Calculated properties

HSE06 gives a fluorine-on-oxygen substitution in θ-aluminium oxide a total magnetic moment in charge state +1 of 0 μ_B and a total magnetic moment in charge state -1 of 0 μ_B.
HSE06 gives the scandium-lanthanum pair (Sc_Hf–La_Hf) in ferroelectric orthorhombic hafnium dioxide (remark: the host may rearrange around La_Hf–Sc_Hf(0)) a total magnetic moment in charge state 0 of 0 μ_B.